Calculated properties

When SrB2O4 (P21/c) is calculated with r²SCAN, the Vzz at the Sr nucleus is -4.96 ×10²¹ V/m², the asymmetry parameter η of the Sr EFG tensor is 0.73, the magnitude of e²qQ/h at the Sr site is 36.6 MHz and the highest zero-field quadrupole resonance frequency of the Sr nuclei is 5.83 MHz.
When Mo₄GaGeC₂ (P-6m2, #187) is calculated with r²SCAN, the density of electronic states g(E) within roughly 0.2 eV on either side of the Fermi level is 0.503 states/eV per atom.
When NaCuCdS2 (P3m1) is calculated with r²SCAN, the theoretical Eg^dir is 0.44 eV.
When TlAl₇P₈S₃₂ (P-4, #81) is calculated with HSE06+D3, the theoretical density is 2.69 g/cm^3.
We ran r²SCAN on Ag₃In₃SnS₈ (R-3m, #166) and found that its K0 is 66 GPa.
When SmTiGe (P4/nmm) is calculated with r²SCAN, the average Bader volume of Sm is 21.9 Å^3, the average Bader volume of Ti is 14.2 Å^3 and the average Bader volume of Ge is 29.9 Å^3.
We ran r²SCAN on BaIr₈P₄ (I4/m, #87) and found that its elastic constant C16 is 31.5 GPa.
We ran r²SCAN on Ca₆Zn₅Ga (Cmmm, #65) and found that its V/N is 24 Å³/atom.
When CuAlAt₄ (I-4, #82) is calculated with r2SCAN+rVV10, the V/N is 38 Å³/atom.
We ran MACE-MPA-0 (machine-learned potential) on Ir₆NiRu (Cmmm, #65) and found that its V/N is 14 Å³/atom.
When interstitial H (Hᵢ) in wurtzite BeTe (P6₃mc, #186) is calculated with r2SCAN with HSE06 band edges, the ZPL energy for electron capture by the +1 charge state is 1.90 eV, the lattice relaxation energy for electron capture by the +1 charge state is 0.62 eV, the mean phonon energy of the q → q − 1 electron-capture transition with q = +1 is 154 meV, the classical energy barrier to non-radiative electron capture by the defect in charge state +1 is 0.66 eV, the peak emission energy Eem for electron capture at charge +1 (if radiative) is 1.28 eV and the photoluminescence linewidth at 300 K for recombination of a conduction-band electron with the defect in charge state +1 is 0.73 eV.
We ran r²SCAN on the 193Ir Mössbauer spectrum of ScCoIrB2 (I-4m2) and found that its isomer shift at Ir nuclei with respect to a metallic Ir absorber is 1.27 mm/s.
When the (11-20) facet of WC-type ZrSe (t_film = 10.6 Å) is calculated with r²SCAN, the density of electronic states g(E) within roughly 0.2 eV on either side of the Fermi level is 0.442 states/eV per atom.
We ran HSE06 on SnGeO₄ (I-4, #82) and found that its theoretical bandgap energy is 4.7 eV.
We ran r2SCAN shifted to the HSE06 gap on NaBrF₄ (I4/mcm, #140) and found that its direct-transition absorption onset at α = 1 × 10⁴ cm⁻¹ is 6.11 eV, its theoretical absorption onset relative to the band gap is 1.25 eV, its direct-transition absorption onset at α = 10 × 10⁴ cm⁻¹ is 6.33 eV, its α_dir(589 nm) is 0.00 per μm and its ideal solar conversion efficiency of a 0.5 micron thick PV cell without phonon-assisted absorption is 0.0 %.
We ran r²SCAN on a-Ge–P–Te (39 at.% Ge, 5 at.% P and 56 at.% Te) (remark: a learned potential made the glass) and found that its total dielectric constant (electronic + ionic) is 27.732.
When SrTaP₂O₈ (C2/m, #12) ((001)-plane biaxial strain: +1%) is calculated with r²SCAN, the V/N is 14 Å³/atom.
When a disordered solid solution of Si₀.₉₆₇Nb₀.₀₃₃C (F-43m, #216) is calculated with r²SCAN, the mean first-shell distance R for Si–C pairs is 1.89 Å and the mean first-shell distance R for Nb–C pairs is 2.05 Å.
When a film of Ti₂O(0001) [P-3m1] on TaN(11-20) [P-6m2] is calculated with r2SCAN+rVV10, the W_sep is 4.96 J m-2, the shortest nearest-neighbor distance across the interface is 2.25 Å and the contact potential difference V_CPD is 0.07 eV.
When the (1 1 2) facet of CaWO₄ (I4₁/a, #88) (O termination above O, from the bulk band edges) is calculated with r²SCAN, the valence band maximum below the vacuum level is 7.9 eV.
We ran HSE06 on AgZn₂GaSe₄ (I-42m, #121) (uniaxial [110] strain of -2.4%) and found that its V/N is 24 Å³/atom.
When ThPuO4 (R-3m) is calculated with r2SCAN+U, the VBM offset between the two spin channels is 0.76 eV and the E_CBM(opposite spin) − E_CBM is 0.97 eV.
When MgSb₂Se₄ (C2/m, #12) is calculated with r2SCAN+rVV10 shifted to the HSE06 gap, the long-wavelength refractive index is 3.81, the electronic dielectric constant is 14.5, the refractive index n (λ = 589 nm) is 4.82, the double refraction at long wavelengths is 0.310, the Δn at 589 nm is 0.885 and the direct-transition absorption onset at α = 1 × 10⁴ cm⁻¹ is 1.29 eV.
We ran r²SCAN on half-Heusler TiNiSn (temp. 600 K) and found that its median phonon MFP for thermal transport is 44 nm, its median speed of heat-carrying phonons is 3.0 km/s and its τ_median of heat-conducting phonons is 14 ps.